crystal & space group & functional & result \\
\hline
Ba$_{2}$ZnSb$_{2}$ & Ibam, orthorhombic & r2SCAN+rVV10 & unit cell volume 710.0 Å³; number of atoms in the cell 20 \\
Tl$_{2}$BaNp$_{3}$O$_{12}$ & R$\bar{3}$m, rhombohedral & DFT (r2SCAN) & volume of the conventional unit cell (hexagonal axes) 958.5 Å³; number of formula units Z 3 \\
BiMnO3 & R3m & DFT-PBE & volume of the unit cell (hexagonal axes) 194.6 Å³; number of atoms in the cell 15 \\
RuRh5 & Cmmm & DFT (r2SCAN) & unit cell volume 164.2 Å³; number of atoms in the cell 12; volume per atom 13.68 Å³ \\
KMgPO$_{4}$ & I$\bar{4}$, tetragonal & hybrid DFT (HSE06) & unit cell volume 221.8 Å³; number of formula units Z 2; volume per atom 15.84 Å³ \\
Ag$_{15}$AuB$_{16}$O$_{32}$ & P1, triclinic & r2SCANh & cell volume (64 atoms) 927.4 Å³; volume per atom 14.49 Å³ \\
MnVAsO$_{6}$ & P$\bar{3}$1c, trigonal & r2SCAN+U & unit cell volume 188.8 Å³; number of atoms in the cell 18; volume per atom 10.49 Å³ \\
Cs$_{8}$PtSn$_{7}$I$_{8}$O$_{48}$ & P312, trigonal & r2SCANh & unit cell volume 1310 Å³; number of atoms in the cell 72 \\
TiNb$_{3}$S$_{8}$ & C2/m, monoclinic & DFT (LDA) & unit cell volume 422.1 Å³; number of atoms in the cell 24; volume per atom 17.59 Å³ \\
cubic CsPbCl$_{3}$ & Pm$\bar{3}$m, cubic & PBE+D3 & volume of the conventional unit cell (Z = 1) 182.1 Å³ \\
Cu$_{3}$Ni & Fm$\bar{3}$m, cubic & DFT (LDA) & volume of the conventional unit cell 170.8 Å³; number of formula units Z 4 \\
Na$_{6}$CdGe$_{2}$ & C2/m, monoclinic & DFT (r2SCAN) & unit-cell volume 466.9 Å³; number of atoms in the cell 18 \\
ZnBe$_{2}$N$_{2}$ & R$\bar{3}$m, rhombohedral & hybrid DFT (HSE06) & unit cell volume (hexagonal axes, Z = 3) 133.0 Å³ \\
MgPt$_{4}$ & I4/m, tetragonal & DFT (r2SCAN) & cell volume (10 atoms) 153.4 Å³ \\
La6Al2N & Fm-3m & DFT (r2SCAN) & volume of the unit cell 1039 Å³; number of atoms in the cell 36; volume per atom 28.85 Å³ \\
open-framework Si (Si24) & - & GFN1-xTB (tight binding) & cell volume V 569.5 Å³; number of atoms in the cell 24; volume per atom 23.73 Å³ \\